First-principles data

When a (10-10)-oriented trigonal SrZn2N2 surface (#164) is calculated with DFT-r2SCAN, the surface energy γ is 0.95 J/m^2.
We ran DFT-r2SCAN on a (11-20)-oriented hexagonal CaPtCu4 surface (#187) and found that its surface energy γ is 1.42 J/m^2.